Computed values

formula  space group  method  Fröhlich coupling α of the electrons  binding of the electrons' large polaron [meV]  Fröhlich coupling α of the holes  binding of the holes' large polaron [meV]  mass of the holes' large polaron [mₑ]
Be3CrN4  P-43m, cubic  r²SCAN  1.54  172.2  1.16  129.5  1.752